Computed values

Crystal  Symmetry  Functional  Direct absorption onset at α = 1 μm⁻¹ [eV]  Calculated absorption onset relative to the band gap [eV]  Direct absorption onset at α = 10 μm⁻¹ [eV]  α at 589 nm (direct transitions only) [per μm]  Theoretical maximum power conversion efficiency of a 0.5 μm thick solar cell from direct absorption [%]
C₉H₁₀ClF₂NPd  P-1  r²SCAN+rVV10 shifted to the HSE06 gap  4.25  0.03  5.03  0.00  0.0